Simulation summary

compound; symmetry; system; method; surface energy [J/m2]
AlAsSeZn; R3m, #160; (112̄0) facet; r2SCAN; 0.64